Computed values

* Mn2NbGa (P4/mmm): DFT-r2SCAN E_form -0.13 eV per atom
* Co2Ni7 (P-31m): DFT-r2SCAN dNN(Ni–Ni) 2.45 angstrom, dNN(Co–Co) 2.46 angstrom, nearest-neighbour Co–Ni distance 2.46 angstrom
* SrLaAlO4 (I4mm): DFT-r2SCAN static dielectric constant κ 19.7; vs expt.: SrLaAlO4 (tetragonal, K2NiF4 type, I4/mmm): static permittivity = 16.7 (one of two listed values)
* K5H3F2 (C2/m): DFT-PBEsol electron effective mass 0.98 m₀
* Nb2Se3 (C2/m): r²SCAN+rVV10 layer height h from lowest to highest nucleus 4.70 angstrom, monolayer strain on release from the crystal 0.0 %, interlayer distance in the bulk crystal 6.70 angstrom, d_min (interlayer, atom to atom) 3.60 angstrom
* CaLa2O4 (Fd-3m): DFT (LDA) E_form -3.50 eV per atom
* silver tetrafluoroaurate (I4/mcm): DFT-r2SCAN effective mass of holes in the a–b plane 3.8 m₀, c-axis hole effective mass 5.3 m₀
* Na3Ho2SbSe6 (C2/m): DFT-HSE06 (remark: 4f levels left out) theoretical E_gap 2.77 eV
* Zn2P4O12·8H2O (P-1): DFT-r2SCAN r2SCAN band gap without spin-orbit coupling 5.58 eV
* Pd5Pb2Ge (Pbam): DFT-r2SCAN density 11.97 g/cm3, E_hull (compound itself excluded from the hull) 102 meV atom⁻¹, cohesive energy 4.03 eV per atom, D(EF) 0.45 per eV per atom
* Fr2MnI4Cl2 (I4/mmm): DFT-r2SCAN net magnetization 0.34 μB per atom
* spinel CdAl2O4 (Fd-3m): DFT-HSE06 theoretical minimum direct band gap 4.48 eV
* HfPd (Cmcm): BEEF-vdW frequency of the lowest Γ-point optical mode (negative values denote imaginary frequencies) 86.62 cm^-1
* CaZrCl6 (C2/m): r²SCAN+rVV10 E_hull 15 meV atom⁻¹, cohesive energy 4.40 eV per atom, density 2.62 g/cm3
* Sc3Cu4Zn2 (C2/m): DFT-r2SCAN average QTAIM charge of Sc 1.54 e, average QTAIM charge of Cu -0.88 e, average QTAIM charge of Zn -0.56 e
* ZrSi2O6 (C2/c), conduction electrons: HSE06 with spin–orbit coupling (remark: The electrons are so heavy that they may hop rather than move in bands, which the calculation assumes) Seebeck coefficient S at T = 900 K and doping concentration 1e+18 cm⁻³ -842 μV K⁻¹, Seebeck coefficient S at T = 900 K and doping concentration 1e+19 cm⁻³ -644 μV K⁻¹, Seebeck coefficient S at T = 900 K and doping concentration 1e+20 cm⁻³ -446 μV K⁻¹, Seebeck coefficient S at T = 900 K and doping concentration 1e+21 cm⁻³ -246 μV K⁻¹